rhombohedral C2SeZr4 in #166
functional: DFT-r2SCAN
unit-cell volume (hexagonal axes, 21 atoms): 356.2 Å³

rhombohedral Cu7Y2 in #166
functional: DFT-r2SCAN
conventional cell volume (hexagonal axes, Z = 6): 822.4 Å³

2H-LiS2Ta in #194
functional: DFT-r2SCAN
volume of the unit cell: 125.2 Å³
number of atoms in the cell: 8

InGaN2 in P-4m2
functional: r2SCAN+D4
conventional cell volume: 52.97 Å³
number of atoms in the cell: 4

CsK3Ag2As2 in Pm
functional: r2SCAN+rVV10
conventional cell volume: 246.6 Å³
number of formula units Z: 1

chalcopyrite As2CdGe
functional: DFT-r2SCAN
unit-cell volume: 404.1 Å³
number of atoms in the cell: 16
volume per atom: 25.26 Å³

orthorhombic Ga3InPSb3 in #25
functional: PET-OMat-S (machine-learned potential)
volume of the conventional unit cell (8 atoms): 232.5 Å³

PbFCl-type ClFSr
functional: vdW-DF-cx
unit-cell volume (6 atoms): 116.6 Å³
volume per atom: 19.43 Å³